Simulation summary

Pu$_{2}$PdCsS$_{4}$ (space group Cmcm) was studied in HSE06, where its calculated band gap equals 0.00 eV. Ru2O5 (space group P42/mnm) was studied in HSE06, where its calculated band gap equals 1.30 eV. Within HSE06, IrSr$_{2}$Rb$_{2}$O$_{6}$ (space group C2/m) is found to have a calculated band gap of 2.36 eV. Within HSE06, ZrCoRbSe$_{3}$ (space group P2$_{1}$/m) is found to have a calculated band gap of 0.97 eV. Al$_{2}$Mo$_{6}$C (space group I4/mmm) was studied in PBEsol, where its calculated band gap equals 0.00 eV. LiAlS2 (space group I-42d) was studied in HSE06, where its calculated band gap equals 4.60 eV. Within r2SCAN, SnCd$_{2}$GeP$_{4}$ (space group Ama2) (lattice fixed to that of Cd$_{2}$SnGeAs$_{4}$) is found to have a calculated band gap of 0.00 eV. AgCuF3 (space group P-1) was studied in HSE06, where its calculated band gap equals 3.78 eV. Within GW (G0W0@r2SCAN), HgAg$_{2}$GeTe$_{3}$S (space group Cm) is found to have a calculated band gap of 0.71 eV. BiAuK$_{2}$ (space group Cmcm) was studied in LDA, where its calculated band gap equals 0.87 eV. Pt$_{4}$Si$_{3}$Ge (space group Pm) (uniaxial strain ε = -3% along [001]) was studied in HISS+SOC, where its calculated band gap equals 0.00 eV. Within LDA, Al$_{4}$CoPt$_{5}$ (space group P4/mmm) is found to have a calculated band gap of 0.00 eV.